DFT results

| Compound | Symmetry | Method | Result |
|---|---|---|---|
| La4IrGa12 | Im-3m | r2SCAN meta-GGA | conventional cell volume (34 atoms) 697.0 Å³; volume per atom 20.50 Å³ |
| Cu3VS4 | P-43m | optB88-vdW | conventional cell volume (Z = 1) 148.3 Å³ |
| Ni2SbTe | P-3m1 | r2SCAN+rVV10 | conventional cell volume (Z = 2) 151.7 Å³; volume per atom 18.96 Å³ |
| Hf2Co2SnTe | P-4m2 | r2SCAN+rVV10 | conventional cell volume 108.7 Å³; number of formula units Z 1; volume per atom 18.11 Å³ |
| SiPt | Pm-3m | PET-OMat-S (machine-learned potential) | conventional cell volume 29.07 Å³; number of formula units Z 1 |
| YMgGa | P-62m | r2SCAN meta-GGA | conventional cell volume 202.4 Å³; number of atoms in the cell 9; volume per atom 22.49 Å³ |
| Au2Ge | I41/amd | r2SCAN+SOC | conventional cell volume (12 atoms) 233.6 Å³ |
| AuZn2 | Fm-3m | r2SCAN meta-GGA | conventional cell volume (12 atoms) 217.8 Å³; volume per atom 18.15 Å³ |